Simulation summary

At the MS2 level, wolframite-type MoNiO4 shows a magnetic moment of 0.33 Bohr magnetons per atom.